tetragonal CaMg2Pt3 (P4/mmm) by HSE12 -> lowest ω_opt(Γ) (< 0 if imaginary) 61.80 1/cm
USn (R-3m), +2.4% uniaxial strain along [0001], other dimensions held by r2SCAN (remark: doubtful) -> lowest ω_opt(Γ) (< 0 if imaginary) 49.58 1/cm
tetragonal Nb5Fe (P4/mmm), (001) in-plane biaxial strain of +1.6% by r2SCAN -> lowest ω_opt(Γ) (< 0 if imaginary) 60.87 1/cm
orthorhombic LaYO3 (Pnma), at 9 GPa by PBEsol -> lowest ω_opt(Γ) (< 0 if imaginary) 67.32 1/cm, mean electronic dielectric constant ε∞ 4.708, n_avg (long-wavelength limit, mean over directions) 2.170